Calculated properties

When CaPt2GaSn [P4/nmm] is calculated with DFT-r2SCAN, the cell volume is 204.4 Å³ and the number of atoms in the cell is 10.
When ordered ZrS<sub>1.5</sub>Se<sub>0.5</sub> [P3m1] is calculated with PBE+D3(BJ) (remark: doubtful), the volume of the unit cell (6 atoms) is 134.6 Å³ and the volume per atom is 22.44 Å³.
We ran DFT-r2SCAN on InSbSe<sub>2</sub> [C2/m] and found that its conventional cell volume is 488.6 Å³, its number of atoms in the cell is 16 and its volume per atom is 30.54 Å³.
We ran DFT-PBEsol on CsKLi<sub>2</sub>Te<sub>2</sub> [P-3m1] and found that its cell volume V (6 atoms) is 193.1 Å³.
We ran DFT-r2SCAN on Pd2AgCd [Fm-3m] and found that its unit cell volume (16 atoms) is 263.5 Å³ and its volume per atom is 16.47 Å³.
When Sn7S2Se2Te3 [C2/m] is calculated with DFT (LDA), the unit cell volume (Z = 2) is 752.8 Å³.
We ran DFT-r2SCAN on pyrite-type PtSb2 [Pa-3] and found that its unit-cell volume is 275.1 Å³, its number of atoms in the cell is 12 and its volume per atom is 22.92 Å³.
When ordered HgS<sub>0.5</sub>Se<sub>0.5</sub> [I-42d] is calculated with DFT-HSE06, the unit cell volume (16 atoms) is 442.1 Å³.
When CsRb<sub>2</sub>Ag<sub>3</sub>Sb<sub>2</sub> [R-3m] is calculated with PBEsol+D3, the conventional cell volume (hexagonal axes, Z = 3) is 769.5 Å³ and the volume per atom is 32.06 Å³.
We ran r2SCAN-L on Zr<sub>2</sub>PtAl<sub>3</sub> [P3m1] and found that its unit cell volume is 109.1 Å³, its number of formula units Z is 1 and its volume per atom is 18.18 Å³.
When Y<sub>2</sub>Rh<sub>2</sub>In<sub>3</sub> [C2/m] is calculated with DFT-r2SCAN, the volume of the unit cell is 301.8 Å³ and the number of atoms in the cell is 14.
When Pt<sub>4</sub>S<sub>6</sub>SeTe [P3m1] is calculated with rev-vdW-DF2, the volume of the unit cell is 230.5 Å³ and the number of formula units Z is 1.
When Cs<sub>2</sub>Ag<sub>2</sub>F<sub>13</sub> [P-1] is calculated with DFT-r2SCAN, the conventional cell volume (Z = 1) is 296.5 Å³.
When PaOBr [R-3m] is calculated with r2SCAN+rVV10, the unit-cell volume (hexagonal axes, 18 atoms) is 400.3 Å³.
When Ca<sub>5</sub>AsP<sub>7</sub> [Cm] is calculated with DFT-PBEsol, the unit cell volume is 573.9 Å³, the number of atoms in the cell is 26 and the volume per atom is 22.07 Å³.
When Li<sub>2</sub>B [R3m] is calculated with r2SCAN+rVV10, the cell volume (hexagonal axes) is 260.8 Å³, the number of atoms in the cell is 18 and the volume per atom is 14.49 Å³.